1. NaAuS (space group Fddd): r²SCAN+rVV10 density ρ 6.27 g/cm^3, energy above the convex hull of competing phases -10 meV atom⁻¹, cohesive energy (E_coh) 3.42 eV atom⁻¹
2. MoPt (space group Pmma): TPSS density of electronic states g(E) within roughly 0.2 eV on either side of the Fermi level 0.710 states/eV per atom, mean Fermi speed 3.840 10⁵ m/s